Within r2SCAN, cubic LiNpRh2 in Fm-3m, #225 is found to have a cell volume V (Z = 4) of 261.6 Å³ and a volume per atom of 16.35 Å³.

Within r2SCAN, rhombohedral CoV16Si7O56 in R-3, #148 is found to have a cell volume V (hexagonal axes, 240 atoms) of 3230 Å³.

trigonal W3VS6Se2 in P3m1, #156 was studied in rVV10, where its cell volume V (Z = 1) equals 229.9 Å³.

Within vdW-DF2, tetragonal CuNi2Sn in P4/mmm, #123 is found to have a cell volume V (Z = 1) of 58.96 Å³.